Calculated properties

| Formula | Space group | Case | measured | Functional | Remark | Result |
|---|---|---|---|---|---|---|
| rhombohedral Li2KSbCl6 | R-3 | - | - | r2SCAN+rVV10 | - | cell volume per atom 27.1 Å3/atom |
| rhombohedral Sc2PO | R-3m | - | - | r2SCAN meta-GGA | metallic, and in good metals electrons carry most of the heat | κel at 300 K from the Wiedemann–Franz relation 21 W m-1 K-1; B/G ratio 1.69; longitudinal sound velocity vL 7.75 km s⁻¹; vt 4.46 km s⁻¹; mean sound velocity vm 4.95 km s⁻¹; Debye temperature 602 K; κph,min 1.5 W m-1 K-1 |
| Ti2PdPtCu2Ga2 | P-4m2 | - | - | r2SCAN meta-GGA | - | copper 3d occupation number per atom 9.7; centre of gravity of the occupied Cu 3d states with respect to the Fermi energy -3.35 eV; gallium 4s occupation number per atom 1.2; centre of gravity of the occupied Ga 4s states with respect to the Fermi energy -7.46 eV; gallium 4p occupation number per atom 2.8; centre of gravity of the occupied Ga 4p states with respect to the Fermi energy -3.60 eV |
| tetragonal GaZn2BaSi | I4mm | - | - | r2SCAN meta-GGA | - | plasma energy ħω_p 4.48 eV; rms Fermi velocity ⟨v_F²⟩^(1/2) 7.04 ×10⁵ m/s; electrical resistivity times electron MFP 18.4 ×10⁻¹⁶ Ω m²; minimum plasma energy ħω_p 3.67 eV; plasma frequency along the direction where it is highest 4.83 eV; best-axis ρλ 16.8 ×10⁻¹⁶ Ω m² |
| BiOCl on MgAl2Se4 | - | - | - | r2SCAN+rVV10 with HSE06 band edges | this method failed a lab check: barrier for holes | valence band offset Ev(bottom layer) − Ev(top layer) 2.87 eV |
| C14H32N6 | P-1 | - | - | r2SCAN+rVV10 | - | elastic stiffness C45 1.2 GPa; elastic stiffness C46 0.1 GPa; elastic stiffness C56 3.4 GPa |
| Pb3CuGe5O14 | C2/c | - | - | r2SCAN shifted to the HSE06 gap | - | long-wavelength index of refraction 1.91; high-frequency dielectric constant 3.65; n at 589 nm 1.95; long-wavelength birefringence 0.035; birefringence at 589 nm 0.039; V-number 38 |
| trigonal MoNaRbF6 | P-31c | - | - | r2SCAN+U | - | convex hull distance ΔE_hull 31 meV/atom; D_calc 3.15 g cm⁻³ |
| triclinic C16H18AuCl2NO2 | P-1 | - | - | r2SCAN+rVV10 | - | zz component of the N electric-field-gradient tensor in its principal axis system -4.25 ×10²¹ V/m²; unsigned quadrupole coupling constant (QCC) of N 2.10 MHz; maximum nitrogen nuclear quadrupole resonance (NQR) frequency 1.65 MHz |
| AgAsS2 | Cc | - | - | r2SCAN shifted to the HSE06 gap | - | calculated absorption edge offset above Eg 0.19 eV; direct optical absorption onset E_onset at 10 μm⁻¹ 2.58 eV; direct optical absorption coefficient α at λ = 589 nm 0.00 per μm; photovoltaic efficiency limit of a 0.5 μm film from direct optical transitions 16.4 % |
| Mo2AlC | R3m | - | - | r2SCAN meta-GGA | - | compression modulus 205 GPa |
| monoclinic TaK2Br6 | P21/c | - | - | r2SCAN+rVV10 | - | convex hull distance ΔE_hull 2 meV/atom; atomisation energy per atom 3.59 eV per atom; D_calc 4.37 g cm⁻³; energy of formation including the spin-orbit interaction -1.470 eV per atom |
| V2O3F | Imma | - | - | HSE06 hybrid DFT | - | max abs(m) in V atomic spheres 1.50 μB |
| tetragonal RhW2Ta3 | P4/mmm | - | - | r2SCAN meta-GGA | - | modulus of rigidity (G) 74.8 GPa; tensile modulus 204 GPa; Poisson's ratio σ 0.37; D_calc 16.9 g cm⁻³; K 256 GPa; elastic anisotropy (universal index) 0.32 |
| monoclinic As2SeS2 | P21/c | - | As2SeS2 (amorphous): refractive index 2.55 (at 1550 nm) | HSE06 hybrid DFT | - | high-frequency dielectric constant 7.75; RI 2.78; birefringence magnitude 0.562; reflectance R (hν < Eg) 0.222; optical polarizability 19.9 Å³ per formula unit |
| orthorhombic SnSr3As4 | Pnma | Se_As, 4c site (0.18, 0.25, 0.79) | - | HSE06 hybrid DFT | further charges may be stable | (0/+) donor level above the valence band 1.14 eV; donor ionization energy (0/+) 0.01 eV |
| rutile VO2 | - | (110) in-plane biaxial strain of +1.5% | - | DFT (PBEsol) | - | net magnetic moment μ 0.33 μB/atom |
| orthorhombic CrVO4 | Cmcm | - | - | r2SCAN+U | - | convex hull distance ΔE_hull 0.0 meV/atom; D_calc 4.01 g cm⁻³ |
| orthorhombic Zn4Au4Mg3 | Immm | - | - | r2SCAN meta-GGA | - | reflectance at a wavelength of 450 nm 78 %; reflectance at a wavelength of 550 nm 79 %; reflectance at a wavelength of 633 nm 81 %; reflectance at a wavelength of 650 nm 81 % |
| hexagonal Pt2MgYP2 | P63/mmc | - | - | r2SCAN meta-GGA | - | reflectance at a wavelength of 450 nm 31 %; reflectance at a wavelength of 550 nm 44 %; reflectance at a wavelength of 633 nm 58 %; reflectance at a wavelength of 650 nm 59 % |
| cubic PbAuPdZr | F-43m | - | - | optB88-vdW | - | cell volume per atom 20.1 Å3/atom |
| orthorhombic CoLuRbO3 | Cmcm | - | - | r2SCAN+U | - | convex hull distance ΔE_hull 68 meV/atom; D_calc 6.16 g cm⁻³ |
| tetragonal BiSmO4 | I41/a | - | - | HSE06 hybrid DFT | - | ΔEf -1.98 eV per atom |
| Mg2Pt4ZnSi3 | P-4m2 | - | - | r2SCAN meta-GGA | - | Pt 5d PDOS at EF (states/eV/Pt atom) 0.22; Zn 3d PDOS at EF (states/eV/Zn atom) 0.012; Si 3p PDOS at EF (states/eV/Si atom) 0.47 |